Computed values

When RhZr3Si3Ge2 in No. 189 is calculated with PET-MAD-S 1.6 (machine-learned potential), the cell volume (9 atoms) is 150.5 Å³ and the volume per atom is 16.72 Å³.